First-principles data

orthorhombic WCo₃ (Pmmn), (100) slab, t_film = 8.1 Å | PBEsol+DMFT | electronic heat capacity coefficient γ 35.044 mJ/(mol K²)
ZrCoAl3 (Pnma) | DFT-r2SCAN | energy above hull 96 meV/atom | cohesive energy 4.72 eV/atom | states at Fermi level 0.59 per eV per atom | unenhanced Sommerfeld coefficient 7.00 mJ/(mol K²) | density 4.84 g/cm³
hexagonal BaRh₂Al₉ (P6/mmm) | DFT-r2SCAN | energy above hull 0.0 meV/atom | cohesive energy 4.38 eV/atom | states at Fermi level 0.13 per eV per atom | unenhanced Sommerfeld coefficient 3.6 mJ/(mol K²) | density 4.24 g/cm³
orthorhombic Ta₅Ru₆Rh (Immm) | DFT-r2SCAN | energy above hull 31 meV/atom | cohesive energy 7.33 eV/atom | states at Fermi level 0.51 per eV per atom | unenhanced Sommerfeld coefficient 14.5 mJ/(mol K²) | density 14.47 g/cm³ | formation energy with spin-orbit coupling -0.417 eV/atom
FeIr3 (Pm-3m), +2.25% biaxial strain in the (111) plane | PBEsol+DMFT (remark: doubtful: differences from other cells or methods may come from unequal k-meshes, smearings or other settings) | electronic heat capacity coefficient γ 18.852 mJ/(mol K²)
trigonal Ti₃TaAl₂C₂ (P3m1) | PBEsol+DMFT at 600 K with a fixed double counting | magnetic ions' share of the states at the poorer edge of the gap by DMFT, taken as 0 if there is no gap or a wide band sets it 0.00 % | electronic heat capacity coefficient by DMFT 6.64 mJ/(mol K²)
cubic MgLaYAl (F4̄3m) | DFT-PBEsol | lowest optical phonon at the zone centre (negative if imaginary) 140.4 cm⁻¹ | mean linear thermal expansion coefficient at 300 K 12.27 10⁻⁶/K | mean Grüneisen parameter at 300 K 1.210 | heat capacity at constant pressure at 300 K 98.04 J/(mol K) | entropy at 298.15 K 147.20 J/(mol K)
tetragonal Ba₂AgZn (P4/mmm) | DFT-r2SCAN | energy above hull 43 meV/atom | cohesive energy 2.29 eV/atom | states at Fermi level 0.96 per eV per atom | unenhanced Sommerfeld coefficient 9.00 mJ/(mol K²) | density 5.47 g/cm³
orthorhombic Ca₂SnS₄ (Cmmm) | r2SCAN+rVV10 | vibrational entropy (50 K) 16.1 J/(mol K) | vibrational entropy (100 K) 58.1 J/(mol K) | vibrational entropy (200 K) 141.4 J/(mol K) | vibrational entropy (298 K) 202.3 J/(mol K) | vibrational entropy (600 K) 318.5 J/(mol K) | vibrational entropy (1000 K) 406.7 J/(mol K)
tetragonal Ta₄Co₅ (I4/mmm) | DFT-r2SCAN | energy above hull 127 meV/atom | cohesive energy 6.22 eV/atom | states at Fermi level 0.44 per eV per atom | unenhanced Sommerfeld coefficient 9.36 mJ/(mol K²) | density 13.62 g/cm³ | formation energy with spin-orbit coupling -0.064 eV/atom
tetragonal AuInGa (P4/nmm) | DFT-r2SCAN | energy above hull 16 meV/atom | cohesive energy 3.14 eV/atom | states at Fermi level 0.30 per eV per atom | unenhanced Sommerfeld coefficient 2.10 mJ/(mol K²) | density 9.92 g/cm³ | formation energy with spin-orbit coupling -0.274 eV/atom
tetragonal Ti₂VC₃ (I4/mmm), (100) slab, t_film = 7.5 Å | PBEsol+DMFT | electronic heat capacity coefficient γ 5.388 mJ/(mol K²)